DFT results

K2CdTe2 (space group Ibam) | r2SCAN | unit cell volume: 770.8 Å³ | number of formula units Z: 4
C15 ZrV2 (space group Fd-3m) | PET-OMAD-S (machine-learned potential) | unit cell volume (Z = 8): 381.6 Å³ | volume per atom: 15.90 Å³
Ba3MgO (space group Pm-3m) | PET-OMAD-S (machine-learned potential) | unit cell volume (Z = 1): 167.1 Å³
ordered SbSeBr0.25Cl0.75 (space group P3m1) | r2SCAN+D3(BJ) | unit cell volume: 343.7 Å³ | number of atoms in the cell: 12